Calculated properties

r²SCAN predicts that tetragonal Li6Cu5AuAs2OCl2 (P4/mmm, no. 123) has an energy above competing phases of 28 meV/atom and a states at Fermi level of 0.20 per eV per atom.

GGA-PBEsol predicts that orthorhombic Ti2TaAl3 (Cmmm, no. 65) has a formation energy of -0.36 eV/atom.

GGA-PBEsol predicts that monoclinic Sc2GeSe4 (C2/m, no. 12) has a lowest optical phonon at the zone centre (negative if imaginary) of 67.56 cm⁻¹.

r²SCAN+U and HSE06 gives Ge2V2O7 (C2/c) a highest polar longitudinal frequency of 956 cm-1.

PBEsol+D3 gives monoclinic Sr2SnPbSi (Pm, no. 6) a density of states within about 0.2 eV of the Fermi level of 0.407 states/eV per atom.

r²SCAN gives Sc6MnCu5 (Immm) a formation energy of -0.21 eV/atom.

r²SCAN+rVV10 with HSE06 band edges gives SnO2 (100) with a TlBiS2 (10-11) overlayer a valence offset (film less substrate) of 2.96 eV.

r²SCAN+U gives orthorhombic RbBa2NpO5 (Immm, no. 71) a sizes of spin moments (with spin-orbit coupling, Np) of 1.72 μB.

r²SCAN predicts that the (20-1) facet of monoclinic tetraboron carbide (B4C) (Cm, no. 8) (remark: may be polar) has a surface energy of 2.90 J/m2.

r²SCAN shifted to the HSE06 gap predicts that hexagonal RaThN2 (P63/mmc, no. 194) has a calculated onset above band gap of 0.34 eV, an onset of direct absorption at 10 per μm of 2.37 eV, a direct absorption at 589 nm of 3.6 per μm and an efficiency of an ideal solar cell 0.5 μm thick by direct absorption of 23.2 %.

HSE predicts that tetragonal Cu4PtAl5 (P4/mmm, no. 123) has a density of states within about 0.2 eV of the Fermi level of 0.198 states/eV per atom.

r²SCAN gives trigonal Ca2GeTe3 (P-3m1, no. 164) a calculated smallest direct gap of 1.870 eV.